r2SCAN meta-GGA run on Ti2V2AlC3 (P63/mmc) finished: cell volume (Z = 2) = 177.1 Å³
PET-MAD-S 1.6 (machine-learned potential) run on Sr2Ag3GaSn4 (No. 115) finished: unit cell volume = 255.0 Å³, number of atoms in the cell = 10
rVV10 run on ordered MoS1.25Se0.75 (No. 6) finished: unit cell volume (12 atoms) = 238.8 Å³
PET-OMAD-S (machine-learned potential) run on YSc2Al2N5 (No. 12) finished: unit cell volume (20 atoms) = 214.5 Å³
HSEsol run on TiNb2Al (No. 131) finished: unit cell volume (8 atoms) = 132.8 Å³
DFT (PBEsol) run on YSc2GaN4 (No. 10) finished: volume of the unit cell = 93.43 Å³, number of formula units Z = 1, volume per atom = 11.68 Å³
SevenNet-l3i5 (machine-learned potential) run on V3Si (No. 225) finished: unit cell volume (Z = 4) = 207.8 Å³, volume per atom = 12.99 Å³
r2SCAN meta-GGA run on SrGa2Si2 (No. 139) finished: cell volume = 204.0 Å³, number of atoms in the cell = 10
r2SCAN meta-GGA run on La2Rh4Si4ON (P4/mmm) finished: volume of the unit cell (Z = 1) = 191.3 Å³
r2SCAN+rVV10 run on Hf2TaNbN4 (Pmm2) finished: cell volume (8 atoms) = 88.50 Å³
r2SCAN meta-GGA run on Rb4U5O16Cl2 (P21/c) finished: volume of the unit cell (54 atoms) = 1024 Å³, volume per atom = 18.97 Å³
DFT (PBEsol) run on RuCo2NiAl4 (No. 123) finished: cell volume V (Z = 1) = 95.47 Å³